First-principles data

r²SCAN predicts that Sn₂Ge₃Si₃ (P3m1) has a conventional cell volume of 196.9 Å³ and a number of formula units Z of 1.
PET-MAD-S 1.6 (machine-learned potential) gives ordered Mg₀.₂₅Zn₀.₇₅Se (C2/m) a conventional cell volume (16 atoms) of 311.9 Å³ and a volume per atom of 19.49 Å³.
r²SCAN gives In₅PBi₂Sb₂ (R3m) a conventional cell volume (hexagonal axes) of 1035 Å³ and a number of formula units Z of 3.
HSE predicts that FrBrCl (C2/m) has a conventional cell volume (Z = 4) of 554.2 Å³.
r²SCAN+rVV10 predicts that Eu₂PCl (R-3m) has a conventional cell volume (hexagonal axes) of 317.5 Å³, a number of formula units Z of 3 and a volume per atom of 26.46 Å³.
GGA-PBEsol gives Pt₃Se₂ (R32) a conventional cell volume (hexagonal axes) of 276.9 Å³, a number of atoms in the cell of 15 and a volume per atom of 18.46 Å³.
r²SCAN gives GdCo2 (Fd-3m) a conventional cell volume of 375.4 Å³ and a number of atoms in the cell of 24.
r²SCAN+rVV10 predicts that InGaAl₂O₆ (Cm) has a conventional cell volume of 214.2 Å³ and a number of atoms in the cell of 20.
PET-MAD-S 1.6 (machine-learned potential) predicts that Ti₂ZnGa₃ (R-3m) has a conventional cell volume (hexagonal axes, 18 atoms) of 272.4 Å³.
r²SCAN predicts that La₄AsPTe₂ (Pmm2) has a conventional cell volume (8 atoms) of 252.1 Å³ and a volume per atom of 31.52 Å³.
GGA-PBEsol predicts that wurtzite Si₀.₅Ge₀.₅ has a conventional cell volume of 84.91 Å³ and a number of atoms in the cell of 4.
GGA-PBE predicts that Tl₃AsSe₃ (R3m) has a conventional cell volume (hexagonal axes) of 667.2 Å³, a number of atoms in the cell of 21 and a volume per atom of 31.77 Å³.
PET-OMAD-S (machine-learned potential) gives HfRu₂TiO₈ (Cmm2) a conventional cell volume of 260.8 Å³ and a number of formula units Z of 2.
optPBE-vdW gives Sn₄Se₃SC₄N₄F₄ (Pm) a conventional cell volume (20 atoms) of 425.2 Å³.
GGA-PBEsol predicts that CsCu₂BiCl₆ (R-3) has a conventional cell volume (hexagonal axes) of 969.3 Å³ and a number of atoms in the cell of 30.
LDA gives Cd₄S₃Se (Pm) a conventional cell volume of 391.1 Å³, a number of formula units Z of 2 and a volume per atom of 24.44 Å³.
r²SCAN gives Zr₆Pb₂Se (P-62m) a conventional cell volume (9 atoms) of 200.5 Å³.
TM predicts that BaGeP2S8 (C2/m) has a conventional cell volume (Z = 2) of 546.6 Å³.
r²SCAN gives CaPb₂Bi₂ (Cmcm) a conventional cell volume of 629.2 Å³ and a number of formula units Z of 4.
GGA-PBE gives Sc₂Ni₂In (P4/mbm) a conventional cell volume (10 atoms) of 172.8 Å³ and a volume per atom of 17.28 Å³.
r²SCAN predicts that Heusler Co2FeSn (Fm-3m) has a conventional cell volume of 211.8 Å³ and a number of formula units Z of 4.
GFN1-xTB (tight binding) predicts that Al2InGa3As6 (P31m) has a conventional cell volume (Z = 1) of 279.0 Å³.
PET-MAD-S 1.6 (machine-learned potential) predicts that GeSe₂ (I-42d) has a conventional cell volume of 336.3 Å³, a number of formula units Z of 4 and a volume per atom of 28.02 Å³.
HSE predicts that Ca₂CuO₃ (Immm) has a conventional cell volume (12 atoms) of 149.9 Å³.